Calculated properties

formula & space group & method & remark & result \\
\hline
TiPtSe4 & P-3m1 & GFN1-xTB (tight binding) & doubtful: it relaxed to a cell whose proportions differ from the given one's by over 8% & unit-cell volume 113.4 Å³; number of formula units Z 1; volume per atom 18.90 Å³ \\
BiVN2F2 & Cmmm & MACE-MPA-0 (machine-learned potential) & - & volume of the conventional unit cell (Z = 2) 174.7 Å³ \\
Ta$_5$B$_3$ & No. 140 & DFT-PBE & - & cell volume (32 atoms) 425.0 Å³; volume per atom 13.28 Å³ \\
CsCrSnSe4 & Pm & r2SCAN+rVV10 & - & volume of the unit cell (7 atoms) 212.6 Å³ \\
Cu$_3$V & No. 221 & DFT (LDA) & - & unit-cell volume (4 atoms) 47.23 Å³ \\
ScKO$_2$ & No. 194 & DFT (r2SCAN) & - & cell volume (8 atoms) 109.0 Å³; volume per atom 13.63 Å³ \\
CaPb2As2 & R-3m & r2SCAN+rVV10 & - & volume of the unit cell (hexagonal axes, Z = 3) 426.3 Å³ \\
Li2AgTaO4 & P-6m2 & DFT-PBEsol & - & volume of the conventional unit cell (8 atoms) 102.2 Å³ \\
CaFe2As2 & I4/mmm & DFT (r2SCAN) & - & unit-cell volume 185.8 Å³; number of atoms in the cell 10 \\
BaCuCdF7 & P21/c & r2SCAN+U & - & unit cell volume 551.2 Å³; number of atoms in the cell 40 \\
LuAgSi2O6 & C2/c & hybrid DFT (HSE06) & - & volume of the unit cell (Z = 4) 504.0 Å³; volume per atom 12.60 Å³ \\
Cd$_2$Cu$_5$GdLi$_4$ & No. 127 & PBE+U & - & unit-cell volume 385.0 Å³; number of atoms in the cell 24 \\
In$_4$TeSe$_2$S & No. 6 & r2SCAN+D3(BJ) & - & unit cell volume 245.6 Å³; number of atoms in the cell 8 \\
Al$_2$RhTi & No. 166 & DFT-PBE & - & unit cell volume (hexagonal axes, 12 atoms) 186.9 Å³; volume per atom 15.58 Å³ \\
GaAlAg$_2$S$_4$ & No. 82 & PET-MAD-S 1.6+D3(BJ) (machine-learned potential) & - & unit cell volume (16 atoms) 336.2 Å³ \\
Na3PSe4 & P-43m & HSEsol & - & volume of the conventional unit cell 354.4 Å³; number of formula units Z 1 \\